GaAlF6 [R-3]
functional: r²SCAN
unit-cell volume (hexagonal axes): 266.4 Å³
number of atoms in the cell: 24

orthorhombic Ga5P4Sb [Imm2]
functional: GGA-PBEsol
unit-cell volume: 431.3 Å³
number of atoms in the cell: 20

rhombohedral ZnPdF6 [R-3]
functional: GGA-PBEsol
unit-cell volume (hexagonal axes, 24 atoms): 294.2 Å³

BaMgAg [P4/nmm]
functional: r²SCAN
unit-cell volume (Z = 2): 190.6 Å³
volume per atom: 31.76 Å³

orthorhombic Pt2PdCaO6 [Cmmm]
functional: r²SCAN
unit-cell volume: 236.4 Å³
number of atoms in the cell: 20

rhombohedral Al12RuCu [R-3]
functional: MACE-MPA-0 (machine-learned potential)
unit-cell volume (hexagonal axes): 647.7 Å³
number of atoms in the cell: 42

trigonal SbAlPAs [P3m1]
functional: RPBE
remark: doubtful: it relaxed to a cell whose proportions differ from the given one's by over 8%
unit-cell volume (4 atoms): 128.8 Å³
volume per atom: 32.19 Å³

TaNb2N5 [Cmc21]
functional: GGA-PBEsol
unit-cell volume: 404.8 Å³
number of atoms in the cell: 32
volume per atom: 12.65 Å³

trigonal Nb2MoN3 [P-3m1]
functional: PET-OMat-S (machine-learned potential)
unit-cell volume: 128.8 Å³
number of atoms in the cell: 12

tetragonal Ni4RhHf5 [P4/mmm]
functional: MACE-MPA-0 (machine-learned potential)
unit-cell volume (10 atoms): 164.5 Å³

rhombohedral NbTaCN [R3m]
functional: r²SCAN
unit-cell volume (hexagonal axes): 132.7 Å³
number of formula units Z: 3

Ag2HgSnSe2S2 [C2]
functional: r²SCAN
unit-cell volume: 420.8 Å³
number of formula units Z: 2

rhombohedral GeSb2S4 [R-3m]
functional: rev-vdW-DF2
unit-cell volume (hexagonal axes): 470.7 Å³
number of atoms in the cell: 21
volume per atom: 22.42 Å³

monoclinic Al2Hf2C3 [C2/m]
functional: MACE-MPA-0 (machine-learned potential)
unit-cell volume (14 atoms): 178.5 Å³
volume per atom: 12.75 Å³

cadmium(II) telluride
functional: GGA-PBEsol
unit-cell volume: 274.9 Å³
number of formula units Z: 4

Ni9Al2Ge [P4/mmm]
functional: SevenNet-l3i5 (machine-learned potential)
unit-cell volume: 135.4 Å³
number of formula units Z: 1

orthorhombic Sn4SSe2Te [Pmm2]
functional: r²SCAN
unit-cell volume: 227.7 Å³
number of atoms in the cell: 8
volume per atom: 28.46 Å³

orthorhombic Sr3BaSe3Te [Immm]
functional: HSE
unit-cell volume (16 atoms): 546.7 Å³

cubic MoMgSrCdO6 [F-43m]
functional: HSE
unit-cell volume: 476.1 Å³
number of formula units Z: 4

rhombohedral BiSbI6 [R3]
functional: PBE+D3(BJ)
unit-cell volume (hexagonal axes): 990.8 Å³
number of atoms in the cell: 24

hexagonal Ca3BPO3 [P63/mmc]
functional: MACE-MPA-0+D3(BJ) (machine-learned potential)
unit-cell volume: 252.5 Å³
number of formula units Z: 2

Co2NiFe [I4/mmm]
functional: GGA-PBEsol
unit-cell volume (Z = 2): 84.63 Å³
volume per atom: 10.58 Å³

cubic ZnCuHfMg [F-43m]
functional: r²SCAN
unit-cell volume: 260.2 Å³
number of formula units Z: 4
volume per atom: 16.26 Å³

tetragonal NbCrCN [P4/mmm]
functional: GGA-PBEsol
unit-cell volume (Z = 1): 39.63 Å³

tetragonal Ni2Mg3O6 [I4/mmm]
functional: r²SCAN
unit-cell volume (22 atoms): 224.2 Å³
volume per atom: 10.19 Å³

hexagonal Y5Si3 [P63/mcm]
functional: GGA-PBEsol
unit-cell volume: 381.6 Å³
number of atoms in the cell: 16

orthorhombic Si3CO8 [Cmmm]
functional: SevenNet-l3i5 (machine-learned potential)
remark: doubtful: it relaxed to a cell whose proportions differ from the given one's by over 8%
unit-cell volume (Z = 2): 191.0 Å³

tetragonal AuHf5 [P4/mmm]
functional: GGA-PBEsol
unit-cell volume (Z = 1): 123.9 Å³

monoclinic Zn2Ba5 [C2/c]
functional: r²SCAN
unit-cell volume (Z = 4): 1340 Å³

orthorhombic PbAuCsTe2 [Cmme]
functional: GGA-PBEsol
unit-cell volume: 763.8 Å³
number of atoms in the cell: 20

hexagonal Os2MoScB2 [P-62m]
functional: r²SCAN
unit-cell volume: 217.6 Å³
number of formula units Z: 3

VWCo2Ge2 [Pmn21]
functional: MACE-MPA-0 (machine-learned potential)
unit-cell volume: 156.6 Å³
number of formula units Z: 2